## HgCdSe2 (P3m1)
r2SCAN+rVV10 results
one-dimensional r.m.s. amplitude of vibration of mercury atoms at 298 K: 0.215 Å
one-dimensional r.m.s. amplitude of vibration of cadmium atoms at 298 K: 0.160 Å
one-dimensional r.m.s. amplitude of vibration of selenium atoms at 298 K: 0.150 Å

## Cs2CaH4 (I4/mmm)
DFT (r2SCAN) results
one-dimensional r.m.s. amplitude of vibration of cesium atoms at 298 K: 0.156 Å
one-dimensional r.m.s. amplitude of vibration of calcium atoms at 298 K: 0.122 Å
one-dimensional r.m.s. amplitude of vibration of hydrogen atoms at 298 K: 0.203 Å

## AgCa2Se4Y (P2/m)
r2SCAN+rVV10 results
one-dimensional r.m.s. amplitude of vibration of silver atoms at 298 K: 0.219 Å
one-dimensional r.m.s. amplitude of vibration of calcium atoms at 298 K: 0.102 Å
one-dimensional r.m.s. amplitude of vibration of yttrium atoms at 298 K: 0.093 Å
one-dimensional r.m.s. amplitude of vibration of selenium atoms at 298 K: 0.097 Å

## CoO6TeY (P-31c)
r2SCAN+U results
one-dimensional r.m.s. amplitude of vibration of yttrium atoms at 298 K: 0.067 Å
one-dimensional r.m.s. amplitude of vibration of cobalt atoms at 298 K: 0.055 Å
one-dimensional r.m.s. amplitude of vibration of tellurium atoms at 298 K: 0.053 Å
one-dimensional r.m.s. amplitude of vibration of oxygen atoms at 298 K: 0.074 Å

## AgHg3O6Sb (R-3c)
DFT (r2SCAN) results
one-dimensional r.m.s. amplitude of vibration of silver atoms at 298 K: 0.268 Å
one-dimensional r.m.s. amplitude of vibration of mercury atoms at 298 K: 0.114 Å
one-dimensional r.m.s. amplitude of vibration of antimony atoms at 298 K: 0.082 Å
one-dimensional r.m.s. amplitude of vibration of oxygen atoms at 298 K: 0.119 Å

## CaFe2O4-type strontium yttrate
DFT (r2SCAN) results
one-dimensional r.m.s. amplitude of vibration of strontium atoms at 298 K: 0.080 Å
one-dimensional r.m.s. amplitude of vibration of yttrium atoms at 298 K: 0.065 Å
one-dimensional r.m.s. amplitude of vibration of oxygen atoms at 298 K: 0.082 Å

## GeMg2P4Sn (I-4)
DFT (r2SCAN) results
one-dimensional r.m.s. amplitude of vibration of magnesium atoms at 298 K: 0.109 Å
one-dimensional r.m.s. amplitude of vibration of tin atoms at 298 K: 0.092 Å
one-dimensional r.m.s. amplitude of vibration of germanium atoms at 298 K: 0.088 Å
one-dimensional r.m.s. amplitude of vibration of phosphorus atoms at 298 K: 0.095 Å

## P3Ti4 (I-43d)
DFT (r2SCAN) results
one-dimensional r.m.s. amplitude of vibration of titanium atoms at 298 K: 0.072 Å
one-dimensional r.m.s. amplitude of vibration of phosphorus atoms at 298 K: 0.069 Å

## F5MnV (C2/c)
r2SCAN+U results
one-dimensional r.m.s. amplitude of vibration of manganese atoms at 298 K: 0.096 Å
one-dimensional r.m.s. amplitude of vibration of vanadium atoms at 298 K: 0.079 Å
one-dimensional r.m.s. amplitude of vibration of fluorine atoms at 298 K: 0.138 Å

## Ag2F5Fe (Immm)
r2SCAN+U results
one-dimensional r.m.s. amplitude of vibration of silver atoms at 298 K: 0.131 Å
one-dimensional r.m.s. amplitude of vibration of iron atoms at 298 K: 0.095 Å
one-dimensional r.m.s. amplitude of vibration of fluorine atoms at 298 K: 0.145 Å

## tricalcium uranate (R-3)
DFT (r2SCAN) results
one-dimensional r.m.s. amplitude of vibration of calcium atoms at 298 K: 0.079 Å
one-dimensional r.m.s. amplitude of vibration of uranium atoms at 298 K: 0.062 Å
one-dimensional r.m.s. amplitude of vibration of oxygen atoms at 298 K: 0.089 Å

## Cr3NSn (P-4m2)
DFT (r2SCAN) results
one-dimensional r.m.s. amplitude of vibration of chromium atoms at 298 K: 0.086 Å
one-dimensional r.m.s. amplitude of vibration of tin atoms at 298 K: 0.082 Å
one-dimensional r.m.s. amplitude of vibration of nitrogen atoms at 298 K: 0.074 Å

## Ba2Bi2Sr (Cmc21)
r2SCAN+rVV10 results
one-dimensional r.m.s. amplitude of vibration of barium atoms at 298 K: 0.159 Å
one-dimensional r.m.s. amplitude of vibration of strontium atoms at 298 K: 0.141 Å
one-dimensional r.m.s. amplitude of vibration of bismuth atoms at 298 K: 0.148 Å

## BaLaTe4 (C2/m)
r2SCAN+rVV10 results
one-dimensional r.m.s. amplitude of vibration of barium atoms at 298 K: 0.117 Å
one-dimensional r.m.s. amplitude of vibration of lanthanum atoms at 298 K: 0.106 Å
one-dimensional r.m.s. amplitude of vibration of tellurium atoms at 298 K: 0.117 Å

## cubic caesium silver indium chloride
r2SCAN+rVV10 results
one-dimensional r.m.s. amplitude of vibration of cesium atoms at 298 K: 0.157 Å
one-dimensional r.m.s. amplitude of vibration of silver atoms at 298 K: 0.130 Å
one-dimensional r.m.s. amplitude of vibration of indium atoms at 298 K: 0.108 Å
one-dimensional r.m.s. amplitude of vibration of chlorine atoms at 298 K: 0.161 Å

## TaW (Fd-3m)
DFT (r2SCAN) results
one-dimensional r.m.s. amplitude of vibration of tantalum atoms at 298 K: 0.054 Å
one-dimensional r.m.s. amplitude of vibration of tungsten atoms at 298 K: 0.054 Å